DFT results

r2SCAN run on PtIrLaGe2 (space group P4/nmm) finished: average interband dielectric loss factor ε″ over the 800–2500 nm band = 29
r2SCAN+SOC run on Cu2MgSnSe4 (space group I-4), electrons (remark: The undoped crystal's own electrons and holes change the coefficient by 10 μV/K or more up to 10¹⁸ per cm³ at 600 K and up to 10¹⁹ at 900 K, and the second set's often at heavier doping and lower temperature too. Those values hang on the gap, and on giving electrons and holes the same relaxation time. r2SCAN usually makes a gap too narrow. HSE06 gives these bands a gap of 0.93 eV) finished: maximum power factor per unit relaxation time (PF/τ) at 300 K = 3.9 ×10¹⁰ W/(m K² s), maximum power factor per unit relaxation time (PF/τ) at 600 K = 13 ×10¹⁰ W/(m K² s), maximum power factor per unit relaxation time (PF/τ) at 900 K = 23 ×10¹⁰ W/(m K² s)
r2SCAN+SOC run on Cd2MgO3 (space group Cc), valence-band holes (remark: The undoped crystal's own electrons and holes change the coefficient by 10 μV/K or more up to 10¹⁸ per cm³ at 900 K, and the second set's often at heavier doping and lower temperature too. Those values hang on the gap, and on giving electrons and holes the same relaxation time. r2SCAN usually makes a gap too narrow. HSE06 gives these bands a gap of 2.01 eV) finished: maximum power factor per unit relaxation time (PF/τ) at 300 K = 17 ×10¹⁰ W/(m K² s), maximum power factor per unit relaxation time (PF/τ) at 600 K = 34 ×10¹⁰ W/(m K² s), maximum power factor per unit relaxation time (PF/τ) at 900 K = 41 ×10¹⁰ W/(m K² s)
r2SCAN+D3(BJ) run on BiSe2 (space group P-1) finished: calculated energy band gap = 0.79 eV
r2SCAN run on CoErGe (space group Pnma) finished: average Er Bader charge = 1.52 e, average Co Bader charge = -0.51 e, average Ge Bader charge = -1.01 e
HSE06 run on Sr3AsP (space group C2/c) finished: calculated energy band gap = 1.48 eV
r2SCAN run on amorphous SiO2/largely crystalline HfO2 with an oxide layer of 75% Sm and 25% Ti (remark: a learned potential made the glass) finished: Vt shift = -0.375 V, thickness increment Δt = 2.733 Å, formation energy per cation from the crystalline oxide = -0.151 eV
HSE06 run on CuCo3NbTa (space group R3m) finished: lowest zone-centre optic mode frequency (negative when imaginary) = -51.92 cm^-1
r2SCAN run on Al2Ga2Ba(110) slab (space group I4/mmm) finished: vacuum work function = 3.45 eV
r2SCAN+rVV10 run on Pt3Ba8As (space group R-3m) finished: compression modulus = 16 GPa
PBEsol run on NiCoNa2O4 (space group C2/m), +3.6% shear strain between [100] and [010] finished: magnetic moment per atom = 0.12 Bohr magnetons per atom
r2SCAN run on Ga3Au2Mg4 (space group P-1) finished: unscreened Drude plasma energy = 5.73 eV, minimum principal-axis bare plasma energy ħω_p,min = 5.02 eV, lowest plasmon frequency = 12.39 eV, LSPR quality factor −ε′/ε″ (λ = 633 nm) = 0.65, solar absorptance at zero transmittance = 25 %, fraction of daylight transmitted by a 10-nm-thick film = 16 %
r2SCAN run on Co3PaP (space group I4mm) finished: ε″ (interband, 0.5 eV) = 49, ε″ (interband, 0.75 eV) = 44, ε″ (interband, 1 eV) = 40, ε″ (interband, 1.25 eV) = 40, ε″ (interband, 1.5 eV) = 31, ε″ (interband, 2 eV) = 33
r2SCAN+rVV10 run on Rh(001) on WO3(−101) (monoclinic tungsten trioxide structure) finished: equilibrium interface separation deq = 1.58 Å
r2SCAN run on Cd3In3As2PSe3 (space group P3m1) finished: D_calc = 5.40 g/cc, energy relative to competing phases = 18 meV per atom, E_coh = 2.82 eV per atom
MACE-MPA-0 (machine-learned potential) run on Ag3LiPd2Y6 (space group I4mm) finished: lowest zone-centre optic mode frequency (negative when imaginary) = 46.97 cm^-1